crystal  symmetry  theory  remark  BSE absorption cross-section at the first O K-edge peak [Mb]
HfTeO₅  C2/c  the Bethe-Salpeter equation for an X-ray absorption spectrum (on r2SCAN's bands)  at one of O's 3 sites  1.59
W₂Bi₃SbO₁₂  P1  the Bethe-Salpeter equation for an X-ray absorption spectrum (on r2SCAN's bands)  at one of O's 12 sites  2.16